We ran r2SCAN meta-GGA on zinc telluride (ZnTe) [P6222] and found that its unit-cell volume is 155.5 Å³ and its number of atoms in the cell is 6.